Calculated properties

* trigonal ordered Cd<sub>0.2</sub>Zn<sub>0.8</sub>S [P3m1], (11-20) facet: r²SCAN+rVV10 surface semilocal electron affinity 3.92 eV, surface semilocal ionisation energy 5.93 eV